DFT results

compound	space group	method	result
monoclinic C5H8ON2F4(130) surface	C2/c	r2SCAN+rVV10	surface formation energy 0.2 J/m^2
monoclinic C6H10N3O11P2Tb	C2/c	r2SCAN+rVV10	formation energy from the elements -1.1 eV per atom